DFT results

Task: estimate the r2SCAN result for the 119Sn Mössbauer resonance in Ca2Zn3Al4Sn (P-4m2).
Answer: isomer shift against CaSnO3 or SnO2 (Sn) 1.84 mm/s, quadrupole splitting (Sn) 0.65 mm/s, field gradient Vzz (Sn) -7.86 ×10²¹ V/m² and field gradient's asymmetry (Sn) 0.00

Q: What does r2SCAN give for Sc12Fe6Sn (Im-3)?
A: The Curie temperature is 522 K, the mean field temperature is 945 K, the Curie Weiss temperature is 945 K and the magnon bandwidth is 611 meV.